Calculated properties

Compound; Symmetry; Theory; Result
La2Au3Zn2; Cmcm; r2SCAN; "minimum gold–zinc bond distance d_min 2.63 Å; minimum lanthanum–gold bond distance d_min 3.14 Å"
WMoTeSe3; P-6m2; r2SCAN+rVV10; "minimum molybdenum–selenium bond distance d_min 2.54 Å; minimum tungsten–selenium bond distance d_min 2.54 Å; minimum molybdenum–tellurium bond distance d_min 2.69 Å"
Ti8CN4; R-3m; r2SCAN; "minimum titanium–nitrogen bond distance d_min 2.07 Å; minimum titanium–carbon bond distance d_min 2.12 Å"
Tb7PtI12; R-3; r2SCAN+rVV10; "minimum terbium–platinum bond distance d_min 2.72 Å; minimum terbium–iodine bond distance d_min 3.07 Å"
La3Pd2Ga3; P-62m; r2SCAN; "shortest Ga–Ga distance 2.89 Å; minimum palladium–gallium bond distance d_min 2.93 Å; minimum lanthanum–palladium bond distance d_min 3.04 Å"
BaMgAg; Pnma; r2SCAN; "minimum magnesium–silver bond distance d_min 2.91 Å; minimum barium–silver bond distance d_min 3.42 Å"
CsPd2Cl8; P2/m; r2SCAN+rVV10; "minimum palladium–chlorine bond distance d_min 2.29 Å; minimum cesium–chlorine bond distance d_min 3.48 Å"
SrGeOS2; P2_12_12_1; r2SCAN; "minimum germanium–oxygen bond distance d_min 1.79 Å; minimum germanium–sulfur bond distance d_min 2.16 Å; minimum strontium–oxygen bond distance d_min 2.49 Å"